r²SCAN run on Zn3Ir2Mg2 [C2/m, no. 12] finished: average Bader volume of Mg = 5.5 Å^3, average Bader volume of Ir = 26.3 Å^3, average Bader volume of Zn = 13.0 Å^3
r2SCAN+rVV10 shifted to the HSE06 gap run on KSnVSe4 [Pm] finished: refractive index at 589 nm approximately along c* = 2.65, refractive index n_b at 589 nm = 3.30, refractive index for 589 nm light polarised at an angle of 4° to the a-axis = 3.87
r²SCAN run on Y5Se3 [Pnma, no. 62] finished: mass per unit volume = 5.81 g/cc, formation energy with respect to competing phases = 242 meV atom⁻¹, cohesive energy (E_coh) = 4.80 eV/atom, electronic DOS g(E_F) = 0.61 per eV per atom
HSE run on NiAs-type aluminum phosphide, -2.25% isotropic strain within the (11-20) plane finished: N(E) within ~0.2 eV of E_F = 0.070 states/eV per atom, elastic strain energy = 11.93 meV atom⁻¹, mean in-plane stress σ_∥ (positive = tensile) = -5.510 GPa
DFT-LDA run on Ge3Bi2Te6 [R-3m, no. 166] (remark: doubtful: it includes the strain energy of another functional's geometry) finished: formation enthalpy = -0.12 eV/atom [measured: formation enthalpy = -234 kJ/mol, or -0.22 eV/atom]
WC run on Al3GaAs3Sb [Cm, no. 8] finished: formation enthalpy = -0.35 eV/atom
r²SCAN run on Li3NaB2F10 [C2/m, no. 12] (remark: doubtful: the cell and its end members may not have kept one structure) finished: enthalpy of mixing ΔH_mix from the I41/amd end members Li2BF5 and Na2BF5 = 4.587 meV atom⁻¹
PBE0 run on A15 trivanadium silicide (remark: from a calculation that gave no moduli) finished: elastic tensor component C11 = 168 GPa, elastic tensor component C12 = 221 GPa, elastic tensor component C13 = 221 GPa, elastic tensor component C33 = 168 GPa, elastic tensor component C44 = 46.2 GPa, elastic tensor component C66 = 46.2 GPa [measured: C11 = 233.6 GPa (A15, single crystal, 77 K), C12 = 151 GPa (A15, single crystal, 77 K), C44 = 80.99 GPa (A15, single crystal, 298 K)]
r2SCAN+U run on KBa2PuO6 [P21/c] finished: mean atomic volume = 17.7 Å^3/atom
r2SCAN+U run on AgCuPd2F8 [C2/m] finished: plasma frequency ω_p = 0.77 eV, Fermi-surface rms average of v_F = 0.79 ×10⁵ m/s, product of electrical resistivity ρ and carrier mean free path λ = 75.4 ×10⁻¹⁶ Ω m², ħω_p,min = 0.62 eV, plasma frequency along the direction where it is highest = 0.96 eV, product of resistivity and electron mean free path along the most favourable axis = 54.4 ×10⁻¹⁶ Ω m²
HSE run on Sn2RuNiNb2 [I-42d, no. 122], point defect Ga_Sn finished: (0/-) acceptor level above the valence band = 0.00 eV, (0/-) acceptor level below the conduction band = 0.57 eV
r²SCAN run on Ga4ZnPd3Ca2 [P-4m2, no. 115] finished: D(E_F) = 0.46 per eV per atom
r²SCAN run on β-gallium(III) oxide, (S_O + C_O) complex (remark: C_O–S_O(+6) may not be converged; the host may rearrange around C_O–S_O(+6)) finished: metastable (6+/5+) transition level above the valence band = 0.92 eV
r²SCAN run on LaY2MgO [P4/mmm] finished: O quadrupolar coupling constant C_Q (absolute value) = 0.735 MHz, O NQR frequency ν_NQR (highest line) = 0.220 MHz
r²SCAN run on ZnPd3Sb8 [R-3, no. 148] (remark: metallic, and in good metals electrons carry most of the heat) finished: K/μ = 2.68, longitudinal speed of sound = 3.94 km s⁻¹, shear sound velocity = 1.97 km s⁻¹, average sound velocity = 2.21 km s⁻¹, Debye temperature T_D = 229 K, κ_min = 0.53 W m⁻¹ K⁻¹
r2SCAN+rVV10 with HSE06 band edges run on AlSr2GeP [P2_1/m, no. 11], point defect Ge_P finished: no. of unpaired electrons for defect charge 0 = 1, no. of unpaired electrons for defect charge -1 = 0.00